Computed values

VNbO4 in No. 11, +2.25% shear, axes [001] and [100] by SCAN => net magnetic moment μ 0.3 Bohr magnetons per atom
Li3Fe3O8 in No. 12 by r2SCAN+U => net magnetic moment μ 0.8 Bohr magnetons per atom
La5Au2Sn in No. 140 by r2SCAN => net magnetic moment μ 0.1 Bohr magnetons per atom
Co3Te4 in Fd-3m by r2SCAN => net magnetic moment μ 0.0 Bohr magnetons per atom
orthorhombic praseodymium scandium oxide by r2SCAN (remark: 4f moments left out) => net magnetic moment μ 0.0 Bohr magnetons per atom
Mn2Al5Ga in No. 55 by PBEsol (remark: not the ground state) => net magnetic moment μ 0.0 Bohr magnetons per atom
RbRhVCl6 in No. 149 by r2SCAN+U+rVV10 => net magnetic moment μ 0.3 Bohr magnetons per atom
CrPt2Cd in No. 123, uniaxially strained by +2.4% along [110], zero transverse strain by PBEsol => net magnetic moment μ 0.0 Bohr magnetons per atom
TiCl3, sheet, +1% uniaxial strain along a shortest lattice vector by PBEsol => net magnetic moment μ 0.0 Bohr magnetons per atom
Li3UO4 in No. 139 by PBEsol+U => net magnetic moment μ 0.1 Bohr magnetons per atom
CoPd3As2 in No. 72 by r2SCAN => net magnetic moment μ 0.0 Bohr magnetons per atom
MnGaGe in P4/nmm, +2.4% biaxial strain in the (001) plane by PBEsol => net magnetic moment μ 0.6 Bohr magnetons per atom; vs experiment: unstrained MnGaGe (Cu2Sb type, P4/nmm): saturation moment per atom = 0.553 μB
γ2′-AuCd by r2SCAN => net magnetic moment μ 0.0 Bohr magnetons per atom
NaOsF6 in No. 148 by r2SCAN => net magnetic moment μ 0.4 Bohr magnetons per atom
T′-lanthanum copper oxide in No. 139 by r2SCAN => net magnetic moment μ 0.0 Bohr magnetons per atom
TiNiPtGa in No. 119 by r2SCAN => net magnetic moment μ 0.3 Bohr magnetons per atom
RuFe3Zn4 in No. 123, lattice parameters set to RuFe3Al4 values by vdW-DF2 => net magnetic moment μ 0.8 Bohr magnetons per atom
Sc3Pb2N2 in No. 164 by r2SCAN+rVV10 => net magnetic moment μ 0.0 Bohr magnetons per atom
GeMo2N4 in Pnnm by r2SCAN => net magnetic moment μ 0.0 Bohr magnetons per atom
CaCoO3 in P-1 by r2SCAN+U => net magnetic moment μ 0.0 Bohr magnetons per atom
BaSr8In12Se15 in No. 157 by r2SCAN+rVV10 => net magnetic moment μ 0.0 Bohr magnetons per atom
Co2AlGe in No. 123 by r2SCAN => net magnetic moment μ 0.3 Bohr magnetons per atom
MnPt8 in No. 139 by r2SCAN => net magnetic moment μ 0.6 Bohr magnetons per atom
MgNi2 in No. 62, lattice parameters set to MgPd2 values by r2SCAN => net magnetic moment μ 0.3 Bohr magnetons per atom
GdCu11AlNb3O16 in No. 1 by r2SCAN (remark: the magnetic order is undecided) => net magnetic moment μ 0.2 Bohr magnetons per atom
NiCo3Te8 in C2/m by r2SCAN+rVV10 => net magnetic moment μ 0.0 Bohr magnetons per atom
CuTlAs in No. 129 by r2SCAN => net magnetic moment μ 0.0 Bohr magnetons per atom
Ni5O6 in No. 12 by r2SCAN => net magnetic moment μ 0.0 Bohr magnetons per atom
Na2ZnF4 in No. 227 by r2SCAN => net magnetic moment μ 0.0 Bohr magnetons per atom
TlFePuO6 in No. 163 by r2SCAN => net magnetic moment μ 0.0 Bohr magnetons per atom
hafnium mononitride in No. 194 by revTPSS => net magnetic moment μ 0.0 Bohr magnetons per atom
Hf2V2Si3 in No. 14 by r2SCAN => net magnetic moment μ 0.0 Bohr magnetons per atom